Crystal & Space group & Theory & Result \\
\hline
MoTiN2 & P-6m2 & DFT-PBEsol & E_f -1.1 eV per atom \\
BeBC3N3 & R3m & r²SCAN, of the electrons alone, at long wavelengths & refractive index 1.733; double refraction 0.235 \\